Task: estimate the r²SCAN+U result for BaCrUO6 in C2.
Answer: net magnetic moment 2.00 μB/formula unit

Task: estimate the r²SCAN result for Co₂PdNi₅ in R3m (remark: another spin order may be lower).
Answer: total magnetic moment per formula unit 7.67 Bohr magnetons

Task: estimate the HSE06 result for WMnO₄ in Cmcm (remark: not the ground state).
Answer: total magnetic moment 5.00 μB per formula unit

Task: estimate the HSE06 result for KTaSe2 in P63/mmc.
Answer: net moment 0.00 μB/formula unit

Q: What does r²SCAN give for CoTl₈O in C2/m?
A: The total magnetic moment is 0.00 μB per formula unit.

Q: What does r²SCAN give for Sr₂ZnReO₆ in Fm3̄m (remark: another spin order may be lower)?
A: The net moment per formula unit is 1.0 μB.

Q: What does r²SCAN+rVV10 give for LiMnBi in P4/nmm?
A: The total magnetic moment is 0.00 μB per formula unit.

Q: What does r²SCAN give for NpAl₃ in Pm3̄m?
A: The total magnetic moment is 0.00 μB/formula unit.

Q: What does r²SCAN give for URhAl in P-62m?
A: The magnetic moment is 0.00 μB/formula unit.

Q: What does PBE0 give for LiBa₄CaSi₈B₄O₂₈ in Cm (remark: the magnetic order is undecided)?
A: The total spin moment per formula unit is 1.00 μB.

Q: What does r²SCAN give for Na₂Cu₂CrTe₄ in C2/m (remark: other calculations of this phase find no net moment)?
A: The total spin moment per formula unit is 2.74 μB.

Q: What does r²SCAN give for RhCu₇Al₆ in R3m?
A: The magnetic moment per formula unit is 0.00 μB.

Q: What does PBE+U give for KNiSnO₄ in Pnma?
A: The total spin moment is 0.00 μB/formula unit.

Q: What does PBEsol give for ScMnNi2 in P4/mmm (remark: doubtful: it relaxed to a cell whose proportions differ from the given one's by over 8%)?
A: The total spin moment is 3.76 μB/formula unit.

Q: What does r²SCAN give for Mo₃B₂ in P4/mbm?
A: The magnetic moment is 0.00 μB per formula unit.

Task: estimate the r²SCAN result for TaCo6Ti5 in Cmmm.
Answer: total magnetic moment 6.42 μB per formula unit